Computed values

DFT-r2SCAN run on AlGdO3 perovskite finished: vibrational free energy (50 K) = 72 meV/atom, vibrational free energy (100 K) = 71 meV/atom, vibrational free energy (200 K) = 64 meV/atom, vibrational free energy (298 K) = 49 meV/atom, vibrational free energy (600 K) = -29 meV/atom, vibrational free energy (1000 K) = -187 meV/atom
DFT-r2SCAN run on orthorhombic Ga2RhBa (Cmcm) finished: electrons per atom (filled shells, Ga 4p) = 2.3, band centre from the Fermi level (filled shells, Ga 4p) = -2.80 eV
r2SCAN+rVV10 run on triclinic C10H5IO3 (P-1) finished: energy above hull = 308 meV/atom, cohesive energy = 5.37 eV/atom, density = 2.33 g/cm³, formation energy with spin-orbit coupling = -0.167 eV/atom
DFT-PBEsol run on orthorhombic ordered YTa0.5Nb1.5Ge2 (C222) finished: density of states within about 0.2 eV of the Fermi level = 0.319 states/eV per atom